DFT results

With r2SCAN + SOC, we obtain for monoclinic InVCl4 in C2/c, #15 a spin magnetization μ₀M of 0.15 T.
Calculations on AgAlCr4Se8 in F-43m with r2SCAN + SOC yield a spin magnetization μ₀M of 0.46 T.
With r2SCAN + SOC, we obtain for tetragonal TiCo2Ga5 in I4/mmm, #139 a spin magnetization μ₀M of 0.06 T.
With r2SCAN + SOC, we obtain for monoclinic Li3TiV3O8 in C2/m, #12 a spin magnetization μ₀M of 0.16 T.
With r2SCAN + SOC, we obtain for tetragonal ScNiRu2C in P4/mmm, #123 a spin magnetization μ₀M of 0.19 T.
With r2SCAN + SOC, we obtain for NiPdCuAu in I-4m2 a spin magnetization μ₀M of 0.22 T.
Calculations on tetragonal Sr2MnPd3Ge4 in P-4m2, #115 with r2SCAN + SOC yield a spin magnetization μ₀M of 0.21 T.
Calculations on tetragonal Fe5Co2 in I4/mmm, #139 with r2SCAN + SOC yield a spin magnetization μ₀M of 2.49 T.
With r2SCAN + SOC, we obtain for WCrIr6 in P4/mmm a spin magnetization μ₀M of 0.22 T.
Calculations on rhombohedral LaY3Co8 in R3m, #160 with r2SCAN + SOC yield a spin magnetization μ₀M of 0.49 T.
Calculations on rhombohedral CeMg2Ni9 in R-3m, #166 with r2SCAN + SOC yield a spin magnetization μ₀M of 0.19 T.
Calculations on tetragonal ZnV2Se4 in I4_1/amd, #141 with r2SCAN + SOC yield a spin magnetization μ₀M of 0.32 T.